Computed values

## C5H12N2O in C2/c, monoclinic
r2SCAN+rVV10 results
unit cell volume: 599.2 Å³
number of atoms in the cell: 80